Simulation summary

Q: What does an optimally tuned hybrid with spin-orbit coupling give for BiSbS3 [No. 11]?
A: The computed band gap is 1.5 eV.

Q: What does GGA-PBEsol give for Ti3Zr4N7 [No. 12] (-2% biaxial strain in the (001) plane)?
A: The computed band gap is 0.0 eV.

Task: estimate the GGA-PBEsol result for BaCO3 [No. 160] (+3% uniaxial strain along [0001]).
Answer: computed band gap 4.4 eV

Q: What does DFT-LDA give for HfCl4 [No. 13]?
A: The computed band gap is 3.7 eV.

Q: What does DFT-LDA give for B2 VRu [Pm-3m] (+1.8% shear strain between [001] and [110])?
A: The computed band gap is 0.0 eV.
Experiment gives unstrained VRu (CsCl type, Pm-3m) a band gap of 0 eV (a metal, no gap).

Task: estimate the HSE result for YBr3 [No. 148].
Answer: computed band gap 5.0 eV

Q: What does HSE give for NaHSe [No. 160]?
A: The computed band gap is 3.5 eV.

Q: What does r2SCANh give for Ba3N6C2 [No. 12]?
A: The computed band gap is 1.4 eV.